DFT results

NaTiF4 (Pbcn, No. 60)
functional: r²SCAN+U
root-mean-square displacement of Na along one axis at 0 K: 0.069 Å
root-mean-square displacement of Ti along one axis at 0 K: 0.042 Å
root-mean-square displacement of F along one axis at 0 K: 0.067 Å

ErAgTe2 (P-421m)
functional: r²SCAN+rVV10
root-mean-square displacement of Ag along one axis at 0 K: 0.052 Å
root-mean-square displacement of Er along one axis at 0 K: 0.037 Å
root-mean-square displacement of Te along one axis at 0 K: 0.040 Å

BaCaFe4O8 (P-31m, No. 162)
functional: r²SCAN+U
root-mean-square displacement of Ba along one axis at 0 K: 0.042 Å
root-mean-square displacement of Ca along one axis at 0 K: 0.047 Å
root-mean-square displacement of Fe along one axis at 0 K: 0.040 Å
root-mean-square displacement of O along one axis at 0 K: 0.063 Å

Ti5CuSb2 (I4/mcm, No. 140)
functional: r²SCAN
root-mean-square displacement of Ti along one axis at 0 K: 0.045 Å
root-mean-square displacement of Cu along one axis at 0 K: 0.043 Å
root-mean-square displacement of Sb along one axis at 0 K: 0.035 Å

Sr2ErRuO6 (P21/c, No. 14)
functional: r²SCAN
root-mean-square displacement of Sr along one axis at 0 K: 0.042 Å
root-mean-square displacement of Er along one axis at 0 K: 0.029 Å
root-mean-square displacement of Ru along one axis at 0 K: 0.029 Å
root-mean-square displacement of O along one axis at 0 K: 0.059 Å

Mg3Ni3MnO8 (R-3m, No. 166)
functional: r²SCAN+U
root-mean-square displacement of Mg along one axis at 0 K: 0.048 Å
root-mean-square displacement of Ni along one axis at 0 K: 0.038 Å
root-mean-square displacement of Mn along one axis at 0 K: 0.033 Å
root-mean-square displacement of O along one axis at 0 K: 0.051 Å

Cd4SeS3 (Pmn21, No. 31)
functional: r²SCAN+rVV10
root-mean-square displacement of Cd along one axis at 0 K: 0.047 Å
root-mean-square displacement of Se along one axis at 0 K: 0.046 Å
root-mean-square displacement of S along one axis at 0 K: 0.054 Å

NiPt5 (Cmmm, No. 65)
functional: r²SCAN
root-mean-square displacement of Ni along one axis at 0 K: 0.043 Å
root-mean-square displacement of Pt along one axis at 0 K: 0.029 Å

CuZnPtO4 (Imma, No. 74)
functional: r²SCAN
root-mean-square displacement of Cu along one axis at 0 K: 0.039 Å
root-mean-square displacement of Zn along one axis at 0 K: 0.041 Å
root-mean-square displacement of Pt along one axis at 0 K: 0.025 Å
root-mean-square displacement of O along one axis at 0 K: 0.051 Å

K2Mn3Cl8 (C2/m, No. 12)
functional: r²SCAN+U+rVV10
root-mean-square displacement of K along one axis at 0 K: 0.067 Å
root-mean-square displacement of Mn along one axis at 0 K: 0.054 Å
root-mean-square displacement of Cl along one axis at 0 K: 0.063 Å

Ba3Bi(BO3)3 (R-3, No. 148)
functional: r²SCAN
root-mean-square displacement of Ba along one axis at 0 K: 0.038 Å
root-mean-square displacement of Bi along one axis at 0 K: 0.033 Å
root-mean-square displacement of B along one axis at 0 K: 0.056 Å
root-mean-square displacement of O along one axis at 0 K: 0.067 Å

Li3(TeO3)(OH) (P21/m, No. 11)
functional: r²SCAN+rVV10
root-mean-square displacement of Li along one axis at 0 K: 0.082 Å
root-mean-square displacement of H along one axis at 0 K: 0.152 Å
root-mean-square displacement of Te along one axis at 0 K: 0.037 Å
root-mean-square displacement of O along one axis at 0 K: 0.064 Å

Sr6Ga2RuO12 (C2/m, No. 12)
functional: r²SCAN
root-mean-square displacement of Sr along one axis at 0 K: 0.040 Å
root-mean-square displacement of Ga along one axis at 0 K: 0.035 Å
root-mean-square displacement of Ru along one axis at 0 K: 0.030 Å
root-mean-square displacement of O along one axis at 0 K: 0.060 Å

ZnV3O7 (P-1, No. 2)
functional: r²SCAN+U
root-mean-square displacement of Zn along one axis at 0 K: 0.044 Å
root-mean-square displacement of V along one axis at 0 K: 0.044 Å
root-mean-square displacement of O along one axis at 0 K: 0.054 Å

ZrGe2 (Cmcm, No. 63)
functional: r²SCAN
root-mean-square displacement of Zr along one axis at 0 K: 0.034 Å
root-mean-square displacement of Ge along one axis at 0 K: 0.039 Å

Cd4Te3S (Pmn21, No. 31)
functional: r²SCAN+rVV10
root-mean-square displacement of Cd along one axis at 0 K: 0.049 Å
root-mean-square displacement of Te along one axis at 0 K: 0.043 Å
root-mean-square displacement of S along one axis at 0 K: 0.054 Å

TlPrMo2O8 (P4/nnc)
functional: r²SCAN
root-mean-square displacement of Tl along one axis at 0 K: 0.049 Å
root-mean-square displacement of Pr along one axis at 0 K: 0.034 Å
root-mean-square displacement of Mo along one axis at 0 K: 0.036 Å
root-mean-square displacement of O along one axis at 0 K: 0.064 Å

Nb9MoO25 (C2)
functional: r²SCAN+U
root-mean-square displacement of Nb along one axis at 0 K: 0.033 Å
root-mean-square displacement of Mo along one axis at 0 K: 0.034 Å
root-mean-square displacement of O along one axis at 0 K: 0.061 Å

Lu5Ru2O12 (C2/m, No. 12)
functional: r²SCAN
root-mean-square displacement of Lu along one axis at 0 K: 0.029 Å
root-mean-square displacement of Ru along one axis at 0 K: 0.029 Å
root-mean-square displacement of O along one axis at 0 K: 0.054 Å

CrSeS (P63mc)
functional: r²SCAN+rVV10
root-mean-square displacement of Cr along one axis at 0 K: 0.041 Å
root-mean-square displacement of Se along one axis at 0 K: 0.041 Å
root-mean-square displacement of S along one axis at 0 K: 0.049 Å

Sr5CaS6 (C2/m)
functional: r²SCAN+rVV10
root-mean-square displacement of Sr along one axis at 0 K: 0.042 Å
root-mean-square displacement of Ca along one axis at 0 K: 0.052 Å
root-mean-square displacement of S along one axis at 0 K: 0.053 Å

BiCu3Se4 (Pmn21, No. 31)
functional: r²SCAN
root-mean-square displacement of Bi along one axis at 0 K: 0.040 Å
root-mean-square displacement of Cu along one axis at 0 K: 0.053 Å
root-mean-square displacement of Se along one axis at 0 K: 0.048 Å

CaTiSiO5 (C2/c)
functional: r²SCAN
root-mean-square displacement of Ca along one axis at 0 K: 0.054 Å
root-mean-square displacement of Ti along one axis at 0 K: 0.040 Å
root-mean-square displacement of Si along one axis at 0 K: 0.040 Å
root-mean-square displacement of O along one axis at 0 K: 0.055 Å

Tb3Si2S8I (C2/c)
functional: r²SCAN
root-mean-square displacement of Tb along one axis at 0 K: 0.038 Å
root-mean-square displacement of Si along one axis at 0 K: 0.047 Å
root-mean-square displacement of S along one axis at 0 K: 0.053 Å
root-mean-square displacement of I along one axis at 0 K: 0.046 Å

inverse trirutile Cr2WO6
functional: r²SCAN+U
root-mean-square displacement of Cr along one axis at 0 K: 0.035 Å
root-mean-square displacement of W along one axis at 0 K: 0.026 Å
root-mean-square displacement of O along one axis at 0 K: 0.051 Å

AgCuIn2Te4 (I-4, No. 82)
functional: r²SCAN+rVV10
root-mean-square displacement of Ag along one axis at 0 K: 0.052 Å
root-mean-square displacement of Cu along one axis at 0 K: 0.054 Å
root-mean-square displacement of In along one axis at 0 K: 0.044 Å
root-mean-square displacement of Te along one axis at 0 K: 0.041 Å